First-principles data

1. potassium hexahydridosilicate in P63mc: r²SCAN cell volume V 225.9 Å³, number of formula units Z 2, volume per atom 12.55 Å³
2. Ag2In2SeTe3 in C2: GGA-PBEsol cell volume V 503.8 Å³, number of formula units Z 2, volume per atom 31.49 Å³
3. Ba2HgAsP in Cmc21: MACE-MPA-0 (machine-learned potential) cell volume V 648.6 Å³, number of atoms in the cell 20
4. Cd2SSe in R-3m: GGA-PBE cell volume V (hexagonal axes) 264.6 Å³, number of formula units Z 3
5. In3AsSb2 in I-4m2: GGA-PBEsol cell volume V (12 atoms) 389.5 Å³
6. YAgSi in Pnma: GGA-PBEsol cell volume V (12 atoms) 232.0 Å³, volume per atom 19.34 Å³
7. NaAuPaTe3 in P21/m: r2SCAN+rVV10 cell volume V 366.4 Å³, number of formula units Z 2
8. La2Rh4Sn3As in P-4m2: r²SCAN cell volume V 211.6 Å³, number of atoms in the cell 10
9. Fe5Ir4 in I4/mmm: MACE-MPA-0 (machine-learned potential) (remark: not the ground state) cell volume V (18 atoms) 235.2 Å³
10. CdZnAs4 in F222: r2SCANh cell volume V 558.5 Å³, number of atoms in the cell 24
11. AcCu5 in Cmcm: r²SCAN cell volume V (Z = 4) 397.7 Å³, volume per atom 16.57 Å³
12. WCoNi2Si5 in Imm2: r²SCAN cell volume V 240.1 Å³, number of atoms in the cell 18